DFT results

Co2Pt2SiGe (Pm) by GGA-PBE (remark: another spin order may be lower) => magnetic moment 1.16 μB per formula unit
Ce1 Ru2 Si2 (I4/mmm, no. 139) by PBEsol+U+SOC => magnetic moment 0.30 μB per formula unit
Gd9 O28 Ta1 Ti6 (P1, no. 1) by r²SCAN (remark: the magnetic order is undecided) => magnetic moment 7.00 μB per formula unit
Gd3LuV4O16 (C222) by r²SCAN => magnetic moment 7.00 μB per formula unit
Fe1 Nb1 Se3 (P2_1/m, no. 11) by r2SCAN+rVV10 => magnetic moment 0.00 μB per formula unit
O3 Te1 Zn1 (Pnma, no. 62) by r2SCANh => magnetic moment 0.00 μB per formula unit
Sr2PtAu (Fm-3m) by r²SCAN => magnetic moment 0.00 μB per formula unit
Si1 W1 (P4/nmm, no. 129) by GGA-PBE => magnetic moment 0.00 μB per formula unit
MgMn3CrO8 (C2/m) by r2SCAN+U => magnetic moment 7.00 μB per formula unit
Ba1 O8 Sr2 V2 (R-3m, no. 166) by r²SCAN => magnetic moment 0.01 μB per formula unit
Be1 Mn1 Se1 Te1 (P3m1, no. 156) by HSE (remark: another spin order may be lower) => magnetic moment 5.0 μB per formula unit
FeCo2Pt (Pmmm) by GGA-PBE (remark: another spin order may be lower) => magnetic moment 6.44 μB per formula unit
Hf1 Rh1 Zn1 (Pnma, no. 62) by r²SCAN => magnetic moment 0.00 μB per formula unit
Cs3AsO4 (I-43m) by r²SCAN => magnetic moment 0.00 μB per formula unit
Bi3 Li8 Rb4 (P-3m1, no. 164) by r2SCAN+rVV10 => magnetic moment 0.00 μB per formula unit
Cd1 O11 V4 (C2/m, no. 12) by r²SCAN => magnetic moment 0.00 μB per formula unit
Cd4 Se6 Si1 (Cc, no. 9) by HSE => magnetic moment 0.00 μB per formula unit
Sr24Hf5MoO36 (P-3) by r2SCAN0 (remark: the magnetic order is undecided) => magnetic moment 2.00 μB per formula unit
C2 Ta5 Zr1 (C2/m, no. 12) by r²SCAN => magnetic moment 0.00 μB per formula unit
Ta2VFe3 (R-3m) by r2SCAN+rVV10 (remark: doubtful; other calculations of this phase find no net moment) => magnetic moment 5.52 μB per formula unit
Cd4BeTe5 (Imm2) by r2SCAN+rVV10 => magnetic moment 0.00 μB per formula unit
CdI2-type VTe2 by rVV10 (remark: other calculations of this phase find no net moment) => magnetic moment 1.21 μB per formula unit
CsCr2F6 (P212121) by r2SCAN+U => magnetic moment 0.00 μB per formula unit
AgCu2MnS4 (I-42m) by r²SCAN => magnetic moment 2.0 μB per formula unit